MgZn$_2$Ir in Fm-3m, cubic / r2SCAN+SOC / volume of the conventional unit cell (16 atoms): 230.7 Å³ / volume per atom: 14.42 Å³
PaUO$_5$ in Ima2, orthorhombic / r2SCAN+rVV10 / volume of the conventional unit cell: 389.2 Å³ / number of atoms in the cell: 28
Cs$_2$FI in R-3m, rhombohedral / PBE / volume of the conventional unit cell (hexagonal axes, Z = 3): 502.3 Å³
AgCu3MnTeO6 in C2 / r2SCAN+U / volume of the conventional unit cell: 326.4 Å³ / number of formula units Z: 2 / volume per atom: 13.60 Å³